compound & space group & theory & per-atom electron population of the occupied Ac(6d) states & mean energy of the filled actinium 6d states measured from the valence band edge [eV] & per-atom electron population of the occupied Ac(5f) states & mean energy of the filled actinium 5f states measured from the valence band edge [eV] & per-atom electron population of the occupied Pu(6d) states & mean energy of the filled plutonium 6d states measured from the valence band edge [eV] \\
\hline
AcMgPuO6 & P312 & r2SCAN+U & 0.9 & -2.61 & 0.4 & -1.93 & 1.6 & -3.46 \\